With r²SCAN+D3(BJ), we obtain for Sn3Pb3C4Ge2 in #25 (uniaxial [100] strain of -3%) a D(E) averaged from about 0.4 eV below to about 0.4 eV above E_F of 0.153 states/eV per atom.

Calculations on ordered Cd0.75Zn0.25Se0.25Te0.75 in #25 with PET-OMAD-S (machine-learned potential) yield a B_0 of 44 GPa.

With DFT (r2SCAN), we obtain for Ba4GaNb3O12 in Im-3m a N_5d(E_F) of Ba in states/(eV·Ba atom) of 0.036, a N_4s(E_F) of Ga in states/(eV·Ga atom) of 0.003, a N_4p(E_F) of Ga in states/(eV·Ga atom) of 0.007, a N_4d(E_F) of Nb in states/(eV·Nb atom) of 1.19 and a N_2p(E_F) of O in states/(eV·O atom) of 0.080.

With r²SCAN+U, we obtain for MgNiAs2O6 in #1 an elastic shear modulus of 49 GPa and an elastic modulus (E) of 126 GPa.

With DFT (r2SCAN), we obtain for intermetallic Mn5Ru3 in #65 an Im ε_inter at ħω = 3 eV of 23 and an Im ε_inter at ħω = 5 eV of 8.5.

With r²SCAN+rVV10 with HSE06 band edges, we obtain for v_N in C10H8Dy2N4O14S in #15 (frac. coords [0.11, 0.29, 0.11], Wyckoff symbol 8f) (remark: 4f levels left out) a trap level E_t − E_v (+/0) of 0.94 eV, a trap depth E_c − E_t (+/0) of 3.57 eV, a trap level E_t − E_v (0/-) of 3.37 eV and a trap depth E_c − E_t (0/-) of 1.15 eV.

With r²SCAN shifted to the HSE06 gap, we obtain for La7VO7Se5 in #63 a calculated E_onset − E_g of 0.17 eV, a photon energy hν at the 10 per micron onset of direct absorption of 4.47 eV, a 589 nm absorption coefficient due to k-conserving transitions of 0.00 per μm and an ideal solar cell efficiency for a 0.5 μm thick absorber with direct absorption only of 6.9 %.

With MACE-MPA-0 (machine-learned potential), we obtain for AgBO2 in #122 a polycrystalline shear modulus in the Voigt-Reuss-Hill approximation of 75.42 GPa, a Young's modulus (Voigt–Reuss–Hill average) of 198.2 GPa, a second-order elastic constant C11 of 298.2 GPa, a second-order elastic constant C12 of 119.8 GPa, a second-order elastic constant C13 of 135.3 GPa and a second-order elastic constant C33 of 228.9 GPa.

Calculations on ScAs3Se2Te4 in #160 with rVV10 yield a calculated bandgap of 0.39 eV.

Calculations on Y2MgZrO6 (yttrium magnesium zirconium oxide) in #14 (for T = 600 K) with DFT (r2SCAN) yield a third-order force as a percentage of the second-order force for classical thermal displacements of 20, a percentage contribution of four-phonon processes to the scattering of heat-carrying phonons of 18 and a coherences' conductivity κ_C as a percentage of total lattice thermal conductivity of 39.

Calculations on Ti3GaC (titanium gallium carbide) in #47 with DFT (r2SCAN) yield an unscreened Drude ħω_p of 2.94 eV, an unscreened plasma energy (minimum over polarisation directions) of 2.26 eV, a position of the lowest plasmon resonance of 13.92 eV, a solar absorptance α_s (opaque) of 48 %, a T_vis of a 10 nm film of 23 % and a spectral extent of optical hyperbolicity of 0.00 eV.

With hybrid DFT (HSE06), we obtain for Al_Si in MgGa2SiN4 in #121 a trap level E_t − E_v (0/-) of 0.63 eV and a trap depth E_c − E_t (0/-) of 3.56 eV.